First-principles data

[DFT (PBEsol)] NbW (Cmmm, no. 65): unit cell volume = 66.10 Å³, number of atoms in the cell = 4
[vdW-DF-C09] HfZrB2 (P4/mmm, no. 123): unit cell volume = 56.62 Å³, number of formula units Z = 1
[DFT (r2SCAN)] NaMn2S4 (P2/m, no. 10): cell volume (7 atoms) = 139.9 Å³
[DFT (PBEsol)] Sc2InN3 (P-3m1, no. 164): volume of the conventional unit cell = 69.68 Å³, number of atoms in the cell = 6, volume per atom = 11.61 Å³
[hybrid DFT (HSE06)] BaZrF6 (barium hexafluorozirconate) (Fm-3m, no. 225): unit cell volume = 782.2 Å³, number of atoms in the cell = 32, volume per atom = 24.45 Å³
[DFT (r2SCAN)] Mg2ZnHgTe4 (Pmm2): unit cell volume (8 atoms) = 262.3 Å³
[r2SCAN+SOC] TaW2Nb2 (I4/mmm): cell volume = 170.2 Å³, number of atoms in the cell = 10
[DFT (r2SCAN)] TmFe2Te4 (P-3m1): cell volume V = 224.0 Å³, number of formula units Z = 1
[hybrid DFT (HSE06)] ThO(OH)Cl (P3m1, no. 156): cell volume V (5 atoms) = 87.15 Å³, volume per atom = 17.43 Å³
[MACE-MPA-0 (machine-learned potential)] HgZnSeTe (R3m, no. 160): unit cell volume (hexagonal axes) = 363.0 Å³, number of atoms in the cell = 12
[r2SCAN+U] CaV13O18 (P1, no. 1): cell volume V = 342.7 Å³, number of formula units Z = 1
[DFT (r2SCAN)] CuRh2 (P-3m1, no. 164): cell volume = 39.42 Å³, number of atoms in the cell = 3
[DFT (r2SCAN)] Cu2BeRe6Te3S8 (C2/c): unit-cell volume (Z = 4) = 1817 Å³
[SevenNet-l3i5 (machine-learned potential)] SrCa5Ir2O12 (P1, no. 1): cell volume = 291.1 Å³, number of atoms in the cell = 20, volume per atom = 14.55 Å³
[DFT (r2SCAN)] IrCuGa2 (P4/mmm, no. 123): conventional cell volume (Z = 1) = 54.17 Å³
[DFT (PBEsol)] Ag2GeS2Te (Cmc2_1, no. 36): unit cell volume (24 atoms) = 582.7 Å³
[MACE-MPA-0 (machine-learned potential)] Ni2PtPd (P4/mmm, no. 123): volume of the unit cell = 53.23 Å³, number of formula units Z = 1, volume per atom = 13.31 Å³
[HSE12s] LuScHf2Ge8 (Cm, no. 8): cell volume V (24 atoms) = 443.8 Å³, volume per atom = 18.49 Å³
[hybrid DFT (HSE06)] Ba4Mg4PbGe3 (I4mm, no. 107): cell volume V = 726.7 Å³, number of atoms in the cell = 24, volume per atom = 30.28 Å³
[PET-OMat-S (machine-learned potential)] Cu2OSe (I-42d, no. 122): volume of the unit cell = 246.8 Å³, number of formula units Z = 4
[hybrid DFT (HSE06)] Zr2RuPd (Fm-3m, no. 225): conventional cell volume = 285.3 Å³, number of atoms in the cell = 16, volume per atom = 17.83 Å³
[HSEsol] LiBaF3 (lithium barium fluoride) (Pm-3m, no. 221): unit cell volume (5 atoms) = 61.15 Å³
[DFT (r2SCAN)] NiPbH6 (R-3m): cell volume V (hexagonal axes, Z = 3) = 218.9 Å³
[SG4] In2Ga3As2Sb3 (R3m, no. 160): cell volume V (hexagonal axes, 30 atoms) = 851.4 Å³